Computed values

| compound | symmetry | case | functional | remark | result |
|---|---|---|---|---|---|
| RaNb2O6 | P2_1/c, no. 14 | - | r2SCAN | - | avg. Bader charge (Ra) 1.71 e; avg. Bader charge (Nb) 2.85 e; avg. Bader charge (O) -1.23 e |
| wurtzite ZnO | - | diffusion of zinc-site silicon via zinc vacancies, neutral charge state | RPA+ on r2SCAN's orbitals | this method missed its lab check | E_mig (within the (0 0 1) plane) 2.63 eV |
| marcasite IrN2 | - | - | PBEsol | - | mass per unit volume 13.54 g/cm3; mean NN distance 1.606 Å; lattice constant a 4.051 Å; b lattice parameter 4.870 Å; lattice constant c 2.739 Å; average of the 6 shortest interatomic distances from the Ir site 2.072 Å |
| InRhF6 | R-3, no. 148 | at 600 K | r2SCAN | - | lattice thermal conductivity 3.9 W/(m K); lattice contribution to thermal conductivity in the isotopically pure limit 3.9 W/(m K); lattice thermal conductivity at a grain size of 100 nm 3.3 W/(m K); lattice contribution to the thermal diffusivity 1.3 mm²/s; isochoric heat capacity Cv 3.00 MJ/(m³ K); heat-capacity-weighted anharmonic phonon linewidth as a percentage of frequency 6.2 |